Simulation summary

- Cu2CdSiSe3S in Cm, monoclinic: DFT-r2SCAN distance to the convex hull 7 meV/atom, atomisation energy per atom 3.52 eV per atom, crystallographic density Dx 5.18 g cm⁻³
- Rb3Nb2Br9 in P63/mmc: r²SCAN+rVV10 distance to the convex hull 0.0 meV/atom, atomisation energy per atom 3.60 eV per atom, crystallographic density Dx 4.39 g cm⁻³
- Tl2SrCaF6 in P21/c: DFT-r2SCAN distance to the convex hull 65 meV/atom, atomisation energy per atom 4.56 eV per atom, crystallographic density Dx 5.80 g cm⁻³, formation energy E_f calculated with spin–orbit coupling (SOC) -3.194 eV per atom
- Sb3AsS6 in Cmc2_1, orthorhombic: r²SCAN+rVV10 distance to the convex hull 102 meV/atom, atomisation energy per atom 3.17 eV per atom, crystallographic density Dx 3.89 g cm⁻³, formation energy E_f calculated with spin–orbit coupling (SOC) -0.174 eV per atom
- K3AgCr2O8 in P-3m1, trigonal: DFT-r2SCAN distance to the convex hull 0.0 meV/atom, atomisation energy per atom 4.42 eV per atom, crystallographic density Dx 3.44 g cm⁻³
- Fr2TeCl4 in I4/mmm, tetragonal: r²SCAN+rVV10 distance to the convex hull 67 meV/atom, crystallographic density Dx 4.32 g cm⁻³, formation energy E_f calculated with spin–orbit coupling (SOC) -1.601 eV per atom
- Gd2H4Se in R-3m, rhombohedral: DFT-r2SCAN distance to the convex hull 0.0 meV/atom, atomisation energy per atom 3.94 eV per atom, crystallographic density Dx 7.24 g cm⁻³
- TlAgPu2Br8 in P2/m, monoclinic: r²SCAN+rVV10 distance to the convex hull 81 meV/atom, atomisation energy per atom 3.52 eV per atom, crystallographic density Dx 5.80 g cm⁻³, formation energy E_f calculated with spin–orbit coupling (SOC) -1.420 eV per atom
- K3La2NdTe6 in C2/m, monoclinic: r²SCAN+rVV10 (remark: 4f levels left out) distance to the convex hull 0.0 meV/atom, crystallographic density Dx 4.77 g cm⁻³, formation energy E_f calculated with spin–orbit coupling (SOC) -1.708 eV per atom
- Cs2ZnTiSe4 in Fddd, orthorhombic: r²SCAN+rVV10 distance to the convex hull 0.0 meV/atom, atomisation energy per atom 3.74 eV per atom, crystallographic density Dx 4.33 g cm⁻³
- NdMoReO8 in P2_1/c, monoclinic: DFT-r2SCAN (remark: 4f levels left out) distance to the convex hull 0.0 meV/atom, crystallographic density Dx 4.91 g cm⁻³, formation energy E_f calculated with spin–orbit coupling (SOC) -2.423 eV per atom
- ordered Cs0.8Rb0.2At in Immm, orthorhombic: r²SCAN+rVV10 distance to the convex hull 36 meV/atom, crystallographic density Dx 4.73 g cm⁻³, formation energy E_f calculated with spin–orbit coupling (SOC) -1.449 eV per atom
- TlSnBr5 in C2/c, monoclinic: r²SCAN+rVV10 distance to the convex hull 58 meV/atom, atomisation energy per atom 2.67 eV per atom, crystallographic density Dx 5.16 g cm⁻³, formation energy E_f calculated with spin–orbit coupling (SOC) -0.756 eV per atom
- Ba7H12At2 in P-6, hexagonal: DFT-r2SCAN distance to the convex hull 11 meV/atom, crystallographic density Dx 5.09 g cm⁻³, formation energy E_f calculated with spin–orbit coupling (SOC) -0.804 eV per atom
- C12H34Gd2N2O26P4 in P-1, triclinic: r²SCAN+rVV10 distance to the convex hull 134 meV/atom, atomisation energy per atom 4.64 eV per atom, crystallographic density Dx 2.39 g cm⁻³
- SnN2S2 in C2/m, monoclinic: r²SCAN+rVV10 distance to the convex hull 11 meV/atom, atomisation energy per atom 4.16 eV per atom, crystallographic density Dx 3.18 g cm⁻³, formation energy E_f calculated with spin–orbit coupling (SOC) -0.317 eV per atom
- Rb2FeGaSe4 in Fddd: r²SCAN+rVV10 distance to the convex hull 68 meV/atom, atomisation energy per atom 3.53 eV per atom, crystallographic density Dx 4.19 g cm⁻³
- CeThPu2P4 in P2/m, monoclinic: DFT-r2SCAN distance to the convex hull 0.0 meV/atom, atomisation energy per atom 5.41 eV per atom, crystallographic density Dx 8.32 g cm⁻³, formation energy E_f calculated with spin–orbit coupling (SOC) -1.667 eV per atom
- Rb2MgSe2 in Ibam, orthorhombic: r²SCAN+rVV10 distance to the convex hull 0.0 meV/atom, atomisation energy per atom 3.24 eV per atom, crystallographic density Dx 3.54 g cm⁻³
- CuCoBr4 in I-4, tetragonal: r²SCAN+U+rVV10 distance to the convex hull 77 meV/atom, crystallographic density Dx 4.32 g cm⁻³
- LiBaLuO3 in Cmcm, orthorhombic: DFT-r2SCAN distance to the convex hull 0.0 meV/atom, atomisation energy per atom 5.81 eV per atom, crystallographic density Dx 7.22 g cm⁻³
- CsKCuSb in Cmcm, orthorhombic: r²SCAN+rVV10 distance to the convex hull 34 meV/atom, atomisation energy per atom 2.58 eV per atom, crystallographic density Dx 4.28 g cm⁻³, formation energy E_f calculated with spin–orbit coupling (SOC) -0.418 eV per atom
- BiCrF6 in R-3, rhombohedral: r²SCAN+U distance to the convex hull 43 meV/atom, crystallographic density Dx 5.32 g cm⁻³, formation energy E_f calculated with spin–orbit coupling (SOC) -2.716 eV per atom
- Cd2MnPuO6 in R-3: r²SCAN+U distance to the convex hull 123 meV/atom, crystallographic density Dx 8.15 g cm⁻³
- Cu2BeSnTe4 in I-4, tetragonal: r²SCAN+rVV10 distance to the convex hull 15 meV/atom, atomisation energy per atom 3.43 eV per atom, crystallographic density Dx 5.96 g cm⁻³, formation energy E_f calculated with spin–orbit coupling (SOC) -0.218 eV per atom
- Na5TaS4Br2 in Amm2, orthorhombic: r²SCAN+rVV10 distance to the convex hull 46 meV/atom, atomisation energy per atom 3.89 eV per atom, crystallographic density Dx 3.08 g cm⁻³, formation energy E_f calculated with spin–orbit coupling (SOC) -1.445 eV per atom
- CaPb2US6 in P2_1/c, monoclinic: r²SCAN+rVV10 distance to the convex hull 69 meV/atom, atomisation energy per atom 4.54 eV per atom, crystallographic density Dx 5.83 g cm⁻³, formation energy E_f calculated with spin–orbit coupling (SOC) -1.219 eV per atom
- RbNa2MnH6 in P2_1/c, monoclinic: DFT-r2SCAN distance to the convex hull 49 meV/atom, atomisation energy per atom 2.19 eV per atom, crystallographic density Dx 2.50 g cm⁻³
- double perovskite Sr2YReO6: DFT-r2SCAN distance to the convex hull 19 meV/atom, atomisation energy per atom 6.13 eV per atom, crystallographic density Dx 6.55 g cm⁻³, formation energy E_f calculated with spin–orbit coupling (SOC) -2.900 eV per atom
- Ba3EuBr8 in I4/mmm: r²SCAN+rVV10 distance to the convex hull 31 meV/atom, atomisation energy per atom 4.21 eV per atom, crystallographic density Dx 4.60 g cm⁻³
- BaBiVO5 in P-1, triclinic: DFT-r2SCAN distance to the convex hull 0.0 meV/atom, atomisation energy per atom 5.41 eV per atom, crystallographic density Dx 5.74 g cm⁻³, formation energy E_f calculated with spin–orbit coupling (SOC) -2.460 eV per atom
- FrUCl5 in C2/m, monoclinic: r²SCAN+U distance to the convex hull 18 meV/atom, crystallographic density Dx 4.42 g cm⁻³